Simulation summary

r²SCAN+U run on quadruple perovskite Mn4Cu3PrO12 (No. 204) finished: lightness in the CIE L*a*b* color space = 54, a* = 1, b* coordinate in CIELAB colour space = -9, chroma in the CIE L*a*b* colour space = 10
DFT (r2SCAN) run on Ag6La5Sr (No. 65) finished: lightness in the CIE L*a*b* color space = 77, a* = -8, b* coordinate in CIELAB colour space = 10, chroma in the CIE L*a*b* colour space = 13
DFT (r2SCAN) run on ScAu (Pnma) finished: lightness in the CIE L*a*b* color space = 75, a* = 1, b* coordinate in CIELAB colour space = 9, chroma in the CIE L*a*b* colour space = 9
DFT (r2SCAN) run on Zr2MgSc (No. 25) finished: lightness in the CIE L*a*b* color space = 80, a* = 1, b* coordinate in CIELAB colour space = 2, chroma in the CIE L*a*b* colour space = 2
DFT (r2SCAN) run on SnRh2S3 (No. 164) finished: lightness in the CIE L*a*b* color space = 74, a* = 0.00, b* coordinate in CIELAB colour space = -1, chroma in the CIE L*a*b* colour space = 1
DFT (r2SCAN) run on Pt3B2 (No. 167) finished: lightness in the CIE L*a*b* color space = 75, a* = 0.00, b* coordinate in CIELAB colour space = 0.00, chroma in the CIE L*a*b* colour space = 0.00
DFT (r2SCAN) run on Y2PdGa (Amm2) finished: lightness in the CIE L*a*b* color space = 79, a* = -4, b* coordinate in CIELAB colour space = 12, chroma in the CIE L*a*b* colour space = 13
DFT (r2SCAN) run on CoScSi2 (No. 62) finished: lightness in the CIE L*a*b* color space = 79, a* = -1, b* coordinate in CIELAB colour space = 3, chroma in the CIE L*a*b* colour space = 3
DFT (r2SCAN) run on Ta2Nb3Ru2 (C2/m) finished: lightness in the CIE L*a*b* color space = 82, a* = 1, b* coordinate in CIELAB colour space = 1, chroma in the CIE L*a*b* colour space = 2
DFT (r2SCAN) run on Pt2Pd8Ge (No. 12) finished: lightness in the CIE L*a*b* color space = 86, a* = 1, b* coordinate in CIELAB colour space = 4, chroma in the CIE L*a*b* colour space = 4
DFT (r2SCAN) run on Zr2NiPdAg2In2 (P-4m2) finished: lightness in the CIE L*a*b* color space = 71, a* = -1, b* coordinate in CIELAB colour space = -1, chroma in the CIE L*a*b* colour space = 1
DFT (r2SCAN) run on Ga12Pd6Ca (No. 166) finished: lightness in the CIE L*a*b* color space = 84, a* = 1, b* coordinate in CIELAB colour space = -1, chroma in the CIE L*a*b* colour space = 2
DFT (r2SCAN) run on Cu2LaAsN (No. 63) finished: lightness in the CIE L*a*b* color space = 68, a* = -4, b* coordinate in CIELAB colour space = 3, chroma in the CIE L*a*b* colour space = 5
r²SCAN+rVV10 run on BiU (No. 166) finished: lightness in the CIE L*a*b* color space = 68, a* = 0.00, b* coordinate in CIELAB colour space = -1, chroma in the CIE L*a*b* colour space = 1
DFT (r2SCAN) run on Mg6Ir2Zn (P42/mnm) finished: lightness in the CIE L*a*b* color space = 78, a* = 3, b* coordinate in CIELAB colour space = 2, chroma in the CIE L*a*b* colour space = 3
r²SCAN+rVV10 run on Sn5Te7 (P-3m1) finished: lightness in the CIE L*a*b* color space = 75, a* = -4, b* coordinate in CIELAB colour space = -5
DFT (r2SCAN) run on AuNi4Tm (No. 216) finished: lightness in the CIE L*a*b* color space = 85, a* = -1, b* coordinate in CIELAB colour space = 6, chroma in the CIE L*a*b* colour space = 6
DFT (r2SCAN) run on Ga4PdNi3La2 (No. 115) finished: lightness in the CIE L*a*b* color space = 79, a* = 2, b* coordinate in CIELAB colour space = 6, chroma in the CIE L*a*b* colour space = 6
DFT (r2SCAN) run on Ti4GaN2S (No. 187) finished: lightness in the CIE L*a*b* color space = 79, a* = -3, b* coordinate in CIELAB colour space = 7, chroma in the CIE L*a*b* colour space = 7
DFT (r2SCAN) run on Y6MgIn5 (Cmmm) finished: lightness in the CIE L*a*b* color space = 81, a* = 1, b* coordinate in CIELAB colour space = -1, chroma in the CIE L*a*b* colour space = 1
r²SCAN+rVV10 run on Th2CoBr2 (No. 12) finished: lightness in the CIE L*a*b* color space = 64, a* = -1, b* coordinate in CIELAB colour space = 0.00, chroma in the CIE L*a*b* colour space = 1
DFT (r2SCAN) run on Mg8Au2Sn (Cm) finished: lightness in the CIE L*a*b* color space = 88, a* = -1, b* coordinate in CIELAB colour space = 1, chroma in the CIE L*a*b* colour space = 1
DFT (r2SCAN) run on Pd7SbP2 (No. 139) finished: lightness in the CIE L*a*b* color space = 76, a* = -1, b* coordinate in CIELAB colour space = 9, chroma in the CIE L*a*b* colour space = 9
DFT (r2SCAN) run on ZnZr5Sb3 (No. 193) finished: lightness in the CIE L*a*b* color space = 76, a* = 1, b* coordinate in CIELAB colour space = 8, chroma in the CIE L*a*b* colour space = 8